DFT results

| Compound | Space group | Functional | Result |
|---|---|---|---|
| Cr2NbVO8 | Pmmm | LDA | cell volume (Z = 1) 117.9 Å³ |
| Pd5P2 | C2/c | r²SCAN | cell volume (28 atoms) 416.9 Å³ |
| Sn2AsI | R-3m | vdW-DF-cx | cell volume (hexagonal axes) 359.6 Å³; number of atoms in the cell 12; volume per atom 29.96 Å³ |
| SrCaAgN | Cmcm | r²SCAN | cell volume 357.4 Å³; number of atoms in the cell 16 |
| Li2TlICl2 | I-42m | r²SCAN+rVV10 | cell volume (24 atoms) 625.7 Å³ |
| Ta2WOsGe2 | C2 | r²SCAN | cell volume 567.0 Å³; number of formula units Z 6; volume per atom 15.75 Å³ |
| CsRbHg3Sn2S8 | P1 | GGA-PBEsol | cell volume 427.7 Å³; number of atoms in the cell 15 |
| orthorhombic Nd2TiO5 | - | r²SCANh | cell volume (Z = 4) 472.0 Å³ |